Calculated properties

Formula & Symmetry & Theory & Result \\
\hline
triclinic C$_{5}$H$_{11}$PN$_{2}$F$_{4}$ & P$\bar{1}$, triclinic & r2SCAN+rVV10 & unit cell volume 376.7 Å³; number of formula units Z 2; volume per atom 8.190 Å³ \\
monoclinic Sc$_{2}$NbVO$_{7}$ & Cm, monoclinic & PBEsol & unit cell volume (22 atoms) 291.2 Å³ \\
rhombohedral Sr$_{2}$LaFeO$_{6}$ & R$\bar{3}$, rhombohedral & PBE & conventional cell volume (hexagonal axes, Z = 3) 427.5 Å³ \\
rhombohedral BaCaPI & R3m, rhombohedral & r2SCAN & conventional cell volume (hexagonal axes, 12 atoms) 419.9 Å³ \\